Computed values

tetragonal Ta-W-Ru compound TaWRu6 (#123) was studied in r²SCAN, where its unit-cell volume equals 115.0 Å³ and its number of atoms in the cell equals 8.